DFT results

HSE06 run on OsNa2Cl6 in R-3, No. 148 finished: computed layer band gap = 1.72 eV